Computed values

formula, symmetry, case, functional, remark, result
CsPbBiCl6, "P312, No. 149", "(11-20) slab, d_slab = 7.3 Å", DFT (PBEsol), -, VBM depth below vacuum 6.75 eV
LiNb3Rh4Bi4, "I-42m, No. 121", -, r2SCAN meta-GGA, -, "electron density-of-states effective mass 0.57 m0; effective DOS Nc (T = 300 K) 1.1e+19 per cm³; energy separation to the next conduction band 0.01 eV; effective mass of a hole (m*h) 0.79 m0; m*_DOS,h 2.2 m0; effective density of states in the valence band at 300 K 8.4e+19 per cm³"
TlInGeCl6, P312, -, HSE06 hybrid DFT, -, calculated smallest direct gap 3.95 eV; calculated fundamental gap including spin–orbit effects 3.43 eV; calculated smallest direct gap including spin–orbit coupling (SOC) 3.85 eV
Ba3LaNb2O9, "P-3m1, No. 164", -, r2SCAN meta-GGA, -, Weiss temperature θW 17 K
Na2AsS3, C2/m, -, HSE06 hybrid DFT, -, calculated smallest direct gap 3.25 eV; calculated fundamental gap including spin–orbit effects 3.06 eV
BaZnSnS4, "Fdd2, No. 43", -, r2SCAN+rVV10 shifted to the HSE06 gap, -, RI at 589 nm (along a) 2.34; refractive index for 589 nm light polarised parallel to the b-axis 2.26; nc(589 nm) 2.43
Cu2HgO4, I41/a, holes, HSE06+SOC, -, S at carrier concentration 1e+18 cm⁻³ and T = 300 K 699 μV K⁻¹; S at carrier concentration 1e+19 cm⁻³ and T = 300 K 501 μV K⁻¹; S at carrier concentration 1e+20 cm⁻³ and T = 300 K 307 μV K⁻¹; S at carrier concentration 1e+21 cm⁻³ and T = 300 K 145 μV K⁻¹
PdCu5, "P-62m, No. 189", -, DFT-LDA, -, D(E) averaged from about 0.2 eV below to about 0.2 eV above EF 0.340 states/eV per atom
AgCd2InS4, "Cm, No. 8", -, r2SCAN+rVV10, -, mass per unit volume 4.85 g/cm3; ΔE vs. competing phases 27 meV atom⁻¹; E_coh 3.24 eV atom⁻¹
HgGeO3, R-3c, -, r2SCAN meta-GGA, -, ΔEf -1.13 eV atom⁻¹
Ba3MgRu2O9, P63/mmc, -, r2SCAN meta-GGA, -, net spin moment 0.00 Bohr magnetons per atom
Ti5Si3(10-10) (P63/mcm)/BaZnF4(010) (Cmc21) contact, -, -, r2SCAN+rVV10 with HSE06 band edges, this method failed a lab check: a barrier's change between two metals on one substrate, φBn 0.33 eV; φBp 6.84 eV